{"compound": "Ca₂CuAu₄Al₃", "space_group": "#115", "method": "r²SCAN", "cell volume V [Å³]": 198.9, "number of formula units Z": 1}
{"compound": "CrC₆O₆", "space_group": "#62", "method": "r²SCAN0", "conventional cell volume (Z = 4) [Å³]": 809.1}
{"compound": "Pb₂STe", "space_group": "#166", "method": "SevenNet-l3i5 (machine-learned potential)", "volume of the conventional unit cell (hexagonal axes) [Å³]": 372.3, "number of formula units Z": 3}
{"compound": "La2NiPtSn", "space_group": "Pm", "method": "r²SCAN", "unit-cell volume (Z = 1) [Å³]": 120.5}
{"compound": "HfTi₄B₄C₃", "space_group": "#164", "method": "r²SCAN", "volume of the conventional unit cell [Å³]": 116.9, "number of formula units Z": 1}
{"compound": "Sc3AlC3", "space_group": "Pnma", "method": "r²SCAN", "volume of the unit cell [Å³]": 357.6, "number of atoms in the cell": 28}
{"compound": "Ag₅Au₂Zn₅", "space_group": "#12", "method": "r²SCAN", "unit cell volume (24 atoms) [Å³]": 382.8, "volume per atom [Å³]": 15.95}
{"compound": "Sr3Ni4Ga4", "space_group": "I-43m", "method": "r²SCAN", "unit cell volume [Å³]": 426.1, "number of atoms in the cell": 22}
{"compound": "BiVO₂Se₂", "space_group": "#65", "method": "MACE-MPA-0 (machine-learned potential)", "unit-cell volume (12 atoms) [Å³]": 234.9}
{"compound": "MnSb4", "space_group": "P-1", "method": "RPBE", "remark": "doubtful", "cell volume V (5 atoms) [Å³]": 147.4}
{"compound": "FeNiPt5", "space_group": "Imm2", "method": "GGA-PBEsol", "cell volume (14 atoms) [Å³]": 196.3}
{"compound": "Rb₂BeZnP₂", "space_group": "#51", "method": "r²SCAN", "cell volume V (12 atoms) [Å³]": 291.7}